DFT results

Calculations on Ti2CrN3 [I4/mmm, tetragonal] with GGA-PBEsol yield a m_L (most magnetic element) of -0.037 μ_B, a Poisson's ratio (Hill) of 0.247, an aggregate compressional wave velocity V_P of 9.483 km s⁻¹, a transverse sound velocity v_t of the polycrystalline aggregate of 5.494 km s⁻¹ and a Debye temperature (elastic) of 871.4 K.